formula, space group, case, experimental value, theory, remark, result
ScAlN2, R-3m, at 4 GPa, -, PBEsol, -, min. optical phonon freq. at Γ (imag. as negative) 226.6 1/cm; average high-frequency dielectric constant 8.038; orientationally averaged refractive index in the long-wavelength limit 2.835; signed birefringence (nε − nω) -0.025
Na4Pt2S2TeSe, Cm, -, -, PET-OMAD-S (machine-learned potential), -, min. optical phonon freq. at Γ (imag. as negative) -77.94 1/cm
trigonal Mg3Zn3Se5Te, #156, -, -, PET-OMAD-S (machine-learned potential), -, min. optical phonon freq. at Γ (imag. as negative) 24.72 1/cm
tetragonal CdCa4As, #123, -, -, BEEF-vdW, -, min. optical phonon freq. at Γ (imag. as negative) 51.88 1/cm
Rh4Ni, I4/m, at 5 GPa, -, MACE-MPA-0 (machine-learned potential), -, min. optical phonon freq. at Γ (imag. as negative) 137.8 1/cm
15R-ZnS, R3m, +0.8% biaxial strain in the (0001) plane, "unstrained ZnS (phase not stated): electronic permittivity = 5.13 (single crystal, square of refractive index extrapolated to long wavelength, prism refraction), refractive index = 2.35 (at 589 nm, 293 K); unstrained ZnS (wurtzite, P63mc): size of the birefringence = 0.02", r2SCAN, -, min. optical phonon freq. at Γ (imag. as negative) 49.82 1/cm; average high-frequency dielectric constant 5.389; orientationally averaged refractive index in the long-wavelength limit 2.321; signed birefringence (nε − nω) 0.006
LaRh2Si2N, I4/mmm, +1.5% biaxial strain in the (100) plane, -, PBEsol, -, min. optical phonon freq. at Γ (imag. as negative) 101.1 1/cm
trigonal In3PBi2, #156, -, -, PET-MAD-S 1.6 (machine-learned potential), "metallic, and in good metals electrons carry most of the heat; the lattice part leaves out scattering by electrons, so may be too high", "min. optical phonon freq. at Γ (imag. as negative) 25.74 1/cm; average lattice thermal conductivity at 300 K 3.796 W/mK; lattice thermal conductivity perpendicular to the c axis at 300 K 4.012 W/mK; c-axis component of the lattice thermal conductivity tensor at 300 K 3.366 W/mK; isotopically pure lattice thermal conductivity κ_pure at 300 K, averaged over x, y and z 3.798 W/mK"
sphalerite ZnTe, -, strained +2.25% in shear between [001] and [110], -, PBEsol, -, min. optical phonon freq. at Γ (imag. as negative) 179.2 1/cm
cubic PtV7, #229, -, -, MACE-MPA-0 (machine-learned potential), -, min. optical phonon freq. at Γ (imag. as negative) 105.5 1/cm
tetragonal Al4Cu3Pt, #123, -, -, PBEsol, -, min. optical phonon freq. at Γ (imag. as negative) 74.53 1/cm
tetragonal Ca2SrBaSb2O, #107, -1.2% isotropic strain within the (001) plane, -, SevenNet-0 (machine-learned potential), -, min. optical phonon freq. at Γ (imag. as negative) 52.02 1/cm
orthorhombic ordered Ga0.5Al0.5P0.5Sb0.5, #26, -, -, PET-OMAD-S (machine-learned potential), -, min. optical phonon freq. at Γ (imag. as negative) 52.09 1/cm
hexagonal HgLaMg2P3, #194, -, -, optPBE-vdW, "doubtful: differences from other cells or methods may come from unequal k-meshes, smearings or other settings", min. optical phonon freq. at Γ (imag. as negative) 19.33 1/cm
rhombohedral InAg2NaCl6, #146, -, -, HSE06, -, min. optical phonon freq. at Γ (imag. as negative) 32.88 1/cm
rhombohedral GeNH6F, #160, -, -, PET-OMAD-S+D3(BJ) (machine-learned potential), -, min. optical phonon freq. at Γ (imag. as negative) -205.3 1/cm
trigonal Sr2TeI2, #164, +1% isotropic strain within the (0001) plane, -, vdW-DF-cx, -, min. optical phonon freq. at Γ (imag. as negative) 48.05 1/cm
trigonal HfAg2P2, #164, -, -, PET-MAD-S 1.6 (machine-learned potential), -, min. optical phonon freq. at Γ (imag. as negative) 73.65 1/cm
tetragonal ordered In0.5Al0.5S, #140, -, -, AM05, -, min. optical phonon freq. at Γ (imag. as negative) 53.38 1/cm
cubic InBa3O, #221, -, -, PBEsol, -, min. optical phonon freq. at Γ (imag. as negative) 36.61 1/cm
monoclinic MoNb, #12, -, -, PBEsol, -, min. optical phonon freq. at Γ (imag. as negative) 186.1 1/cm; dimensionless electron–phonon coupling λel-ph 0.327; electron MFP at 300 K 13.04 nm
tetragonal Sc2S, #139, -, -, r2SCAN, -, min. optical phonon freq. at Γ (imag. as negative) 134.0 1/cm
monoclinic ordered PbSnSe0.5Te1.5, #12, -, -, PBEsol, -, min. optical phonon freq. at Γ (imag. as negative) 28.00 1/cm
hexagonal SnPt2Sc, #194, -, -, PET-OMat-S (machine-learned potential), -, min. optical phonon freq. at Γ (imag. as negative) 45.32 1/cm